First-principles data

| Compound | Symmetry | Theory | K0 [GPa] |
|---|---|---|---|
| hexagonal CuPo | P6_3mc, No. 186 | r2SCAN+rVV10 | 54 |
| rhombohedral MnVZr2 | R-3m, No. 166 | PBEsol | 133 |
| orthorhombic MgY2BaO5 | Immm, No. 71 | r2SCAN | 137 |
| orthorhombic MnZnMg14O16 | Pmmm, No. 47 | r2SCAN+U | 168 |
| Ca2Ni3O8 | C2/m | r2SCAN+U | 147 |
| TiV3O9 | Cc | r2SCAN+U | 41 |
| cubic In6PtGe2O9 | Fm-3m, No. 225 | r2SCAN | 140 |
| hexagonal TaCuS2 | P6_3mc, No. 186 | r2SCAN | 135 |
| cubic Fe4ZrP12 | Im-3, No. 204 | r2SCAN | 171 |
| tetragonal Ru5V4Nb | P4/mmm, No. 123 | r2SCAN | 252 |
| cubic HfAg3Te4 | P-43m, No. 215 | r2SCAN+rVV10 | 19 |
| monoclinic Sc2Ba2O5 | C2/m, No. 12 | r2SCAN | 87 |